* Ir1 O6 Pd1 Sb1 (P-31c, no. 163): r²SCAN ⟨q_Bader⟩(Pd) 1.27 e, ⟨q_Bader⟩(Ir) 1.96 e, ⟨q_Bader⟩(Sb) 2.98 e, ⟨q_Bader⟩(O) -1.04 e
* C11H9N5O (P2_1, no. 4): r2SCAN+rVV10 ⟨q_Bader⟩(C) 0.49 e, ⟨q_Bader⟩(H) 0.15 e, ⟨q_Bader⟩(O) -1.25 e, ⟨q_Bader⟩(N) -1.10 e